DFT results

[r2SCAN+U shifted to the HSE06 gap] Rb₂NaCeBr₆ (space group P2₁/c): direct absorption onset at α = 1 μm⁻¹ = 6.25 eV, theoretical absorption onset relative to the band gap = 1.42 eV, direct absorption onset at α = 10 μm⁻¹ = 6.43 eV, linear absorption coefficient (direct transitions, 589 nm) = 0.00 per μm, η_max of an ideal 0.5 μm thick solar cell (direct transitions only) = 0.0 %
[r2SCAN shifted to the HSE06 gap] KBaSbO4 (space group I4mm): direct absorption onset at α = 1 μm⁻¹ = 4.37 eV, theoretical absorption onset relative to the band gap = 0.55 eV, direct absorption onset at α = 10 μm⁻¹ = 4.85 eV, linear absorption coefficient (direct transitions, 589 nm) = 0.00 per μm, η_max of an ideal 0.5 μm thick solar cell (direct transitions only) = 0.0 %
[r2SCAN+U+rVV10 shifted to the HSE06 gap] KNiScCl6 (space group P312): direct absorption onset at α = 1 μm⁻¹ = 4.91 eV, theoretical absorption onset relative to the band gap = 0.33 eV, direct absorption onset at α = 10 μm⁻¹ = 5.02 eV, linear absorption coefficient (direct transitions, 589 nm) = 0.00 per μm, η_max of an ideal 0.5 μm thick solar cell (direct transitions only) = 0.0 %
[r2SCAN+rVV10 shifted to the HSE06 gap] K₆SnBr₈ (space group R-3): direct absorption onset at α = 1 μm⁻¹ = 4.32 eV, theoretical absorption onset relative to the band gap = 0.08 eV, direct absorption onset at α = 10 μm⁻¹ = 4.33 eV, linear absorption coefficient (direct transitions, 589 nm) = 0.00 per μm, η_max of an ideal 0.5 μm thick solar cell (direct transitions only) = 0.0 %
[r2SCAN shifted to the HSE06 gap] Ba4La2RuSbO12 (space group C2/m): direct absorption onset at α = 1 μm⁻¹ = 3.11 eV, theoretical absorption onset relative to the band gap = 0.26 eV, direct absorption onset at α = 10 μm⁻¹ = 3.16 eV, linear absorption coefficient (direct transitions, 589 nm) = 0.00 per μm, η_max of an ideal 0.5 μm thick solar cell (direct transitions only) = 2.5 %
[r2SCAN shifted to the HSE06 gap] Ba₂SrSc₂O₆ (space group I4/mmm): direct absorption onset at α = 1 μm⁻¹ = 4.96 eV, theoretical absorption onset relative to the band gap = 0.93 eV, direct absorption onset at α = 10 μm⁻¹ = 5.74 eV, linear absorption coefficient (direct transitions, 589 nm) = 0.00 per μm, η_max of an ideal 0.5 μm thick solar cell (direct transitions only) = 0.0 %
[r2SCAN shifted to the HSE06 gap] Na2CaCdF6 (space group P21/c): direct absorption onset at α = 1 μm⁻¹ = 7.54 eV, theoretical absorption onset relative to the band gap = 0.57 eV, direct absorption onset at α = 10 μm⁻¹ = 8.03 eV, linear absorption coefficient (direct transitions, 589 nm) = 0.00 per μm, η_max of an ideal 0.5 μm thick solar cell (direct transitions only) = 0.0 %
[r2SCAN shifted to the HSE06 gap + spin-orbit coupling] K₄AtBr₃ (space group Cmmm): direct absorption onset at α = 1 μm⁻¹ = 4.02 eV, theoretical absorption onset relative to the band gap = 0.22 eV, direct absorption onset at α = 10 μm⁻¹ = 5.47 eV, linear absorption coefficient (direct transitions, 589 nm) = 0.00 per μm, η_max of an ideal 0.5 μm thick solar cell (direct transitions only) = 0.1 %
[r2SCAN+U shifted to the HSE06 gap] Na₄CoRh₃O₈ (space group R-3m): direct absorption onset at α = 1 μm⁻¹ = 3.05 eV, theoretical absorption onset relative to the band gap = 0.02 eV, direct absorption onset at α = 10 μm⁻¹ = 3.63 eV, linear absorption coefficient (direct transitions, 589 nm) = 0.00 per μm, η_max of an ideal 0.5 μm thick solar cell (direct transitions only) = 3.8 %
[r2SCAN+U shifted to the HSE06 gap] TlFeF₃ (space group Cmmm): direct absorption onset at α = 1 μm⁻¹ = 5.02 eV, theoretical absorption onset relative to the band gap = 1.97 eV, direct absorption onset at α = 10 μm⁻¹ = 5.30 eV, linear absorption coefficient (direct transitions, 589 nm) = 0.00 per μm, η_max of an ideal 0.5 μm thick solar cell (direct transitions only) = 0.1 %
[r2SCAN shifted to the HSE06 gap] TlNpNbO₆ (space group P-31c): direct absorption onset at α = 1 μm⁻¹ = 3.03 eV, theoretical absorption onset relative to the band gap = 0.44 eV, direct absorption onset at α = 10 μm⁻¹ = 3.65 eV, linear absorption coefficient (direct transitions, 589 nm) = 0.00 per μm, η_max of an ideal 0.5 μm thick solar cell (direct transitions only) = 3.2 %
[r2SCAN+rVV10 shifted to the HSE06 gap] (H₅O₂)(BF₄) (space group P2₁/c): direct absorption onset at α = 1 μm⁻¹ = 9.39 eV, theoretical absorption onset relative to the band gap = 0.20 eV, direct absorption onset at α = 10 μm⁻¹ = 10.78 eV, linear absorption coefficient (direct transitions, 589 nm) = 0.00 per μm, η_max of an ideal 0.5 μm thick solar cell (direct transitions only) = 0.0 %
[r2SCAN+U shifted to the HSE06 gap] NaMn(SO₄)₂ (space group C2/m): direct absorption onset at α = 1 μm⁻¹ = 2.86 eV, theoretical absorption onset relative to the band gap = 0.10 eV, direct absorption onset at α = 10 μm⁻¹ = 3.81 eV, linear absorption coefficient (direct transitions, 589 nm) = 0.00 per μm, η_max of an ideal 0.5 μm thick solar cell (direct transitions only) = 4.3 %
[r2SCAN shifted to the HSE06 gap] CaY₂Ge₄O₁₂ (space group Cmme): direct absorption onset at α = 1 μm⁻¹ = 5.41 eV, theoretical absorption onset relative to the band gap = 0.18 eV, direct absorption onset at α = 10 μm⁻¹ = 6.63 eV, linear absorption coefficient (direct transitions, 589 nm) = 0.00 per μm, η_max of an ideal 0.5 μm thick solar cell (direct transitions only) = 0.0 %
[r2SCAN+rVV10 shifted to the HSE06 gap] Na₂HfBr₆ (space group P-31m): direct absorption onset at α = 1 μm⁻¹ = 4.47 eV, theoretical absorption onset relative to the band gap = 0.06 eV, direct absorption onset at α = 10 μm⁻¹ = 4.67 eV, linear absorption coefficient (direct transitions, 589 nm) = 0.00 per μm, η_max of an ideal 0.5 μm thick solar cell (direct transitions only) = 0.0 %
[r2SCAN+rVV10 shifted to the HSE06 gap] C₁₁H₆Cl₂FN (space group P-1): direct absorption onset at α = 1 μm⁻¹ = 4.46 eV, theoretical absorption onset relative to the band gap = 0.25 eV, direct absorption onset at α = 10 μm⁻¹ = 4.54 eV, linear absorption coefficient (direct transitions, 589 nm) = 0.00 per μm, η_max of an ideal 0.5 μm thick solar cell (direct transitions only) = 0.0 %